Calculated properties

crystal	space group	system	functional	remark	surface energy σ [J/m²]
monoclinic ScPdAu4(010) slab	C2/m, monoclinic	film thickness 8.6 Å	r2SCAN	-	1.22
tetragonal Bi2FeMoO7(120) slab	P41, tetragonal	-	r²SCAN+rVV10	-	0.81
Sr4RhPt	C2/c	(001) surface, 5.6 Å film	PBEsol	-	0.38
cubic Sc2TcAl(110) slab	Fm-3m, cubic	-	r2SCAN	-	1.70
monoclinic ordered CdIn3SnAs0.5P4.5(501) slab	C2, monoclinic	-	r²SCAN+rVV10	-	0.85
Mn2FeGa	Fm-3m	(110) surface, 4.1 Å film	HSE12	doubtful: it includes the strain energy of another functional's geometry	1.15
YB2C2	P4/mbm	(112) surface	r2SCAN	-	1.88
tetragonal ScZrBi(100) slab	P4/nmm, tetragonal	film thickness 10.6 Å	MACE-MPA-0 (machine-learned potential)	-	1.14
orthorhombic MgZrSb2O8(100) slab	Immm, orthorhombic	-	r2SCAN	-	0.80
cubic Tb16WP15(411) slab	Im-3m, cubic	-	r2SCAN	-	1.08
orthorhombic Sc7Rh2Se2(010) slab	Imm2, orthorhombic	film thickness 14.0 Å	r2SCAN	-	1.85
hexagonal ordered Na0.5Li0.5O(11-20) slab	P63/mmc, hexagonal	film thickness 8.2 Å	PBEsol	-	0.76
orthorhombic TbFeB4(101) slab	Pbam, orthorhombic	-	r2SCAN	-	2.50
monoclinic LiTa5Os4(001) slab	C2/m, monoclinic	-	r2SCAN	-	2.55
BeCo2S4	Fd-3m	(110) surface, no spin	r2SCAN	may be polar	1.09
L11 NiCu(02-21) slab	-	-	r²SCAN+rVV10	-	2.45
tetragonal Lu2Cu2Sn(001) slab	P4/mbm, tetragonal	-	r2SCAN	-	1.50
CaAlSiH	P3m1	(11-20) surface	r2SCAN	-	1.01
orthorhombic Na2CuCrF7(110) slab	Pnma, orthorhombic	terminated by half a plane of F, with F, F, 2 F, 2 F, Na4Cu2Cr2, 2 F, 2 F, F, F, 2 F and F beneath	r²SCAN+U	-	0.57
tetragonal ordered ZnSe0.8S0.2(312) slab	I-4, tetragonal	-	r²SCAN+rVV10	-	0.58
orthorhombic Li2CuCoO4(211) slab	Imma, orthorhombic	-	r2SCAN	may be polar	1.61
orthorhombic hafnium carbodiimide(001) slab	Pbcn, orthorhombic	-	r2SCAN	-	0.53
rhombohedral ordered In0.25Ga0.75As0.25Sb0.75(11-20) slab	R3m, rhombohedral	film thickness 8.6 Å	PET-OMat-S (machine-learned potential)	-	0.36
hexagonal Zr2Ta2GaB6(0001) slab	P-6m2, hexagonal	-	r2SCAN	-	2.58
rhombohedral germanium telluride(0001) slab	R-3m, rhombohedral	-	r²SCAN+rVV10	-	0.15
hexagonal Ti3V2Si3(0001) slab	P63/mcm, hexagonal	-	r2SCAN	-	2.30
tetragonal CaRh2GeP(100) slab	I4mm, tetragonal	film thickness 10.1 Å	r²SCAN+D3(BJ)	-	1.73
NiPo	P63/mmc	(10-10) surface, 14.4 Å film	PET-MAD-S 1.6 (machine-learned potential)	-	0.59
cubic Er2RuIr(211) slab	Fm-3m, cubic	-	r2SCAN	-	2.00
Y2Ga7	C2/m	(112) surface	r2SCAN	-	0.91
MgNi4P2	R-3m	(10-11) surface, 9.7 Å film	SevenNet-0 (machine-learned potential)	-	1.34
HfNbMn3Zn	P63mc	(11-20) surface	r2SCAN	-	2.09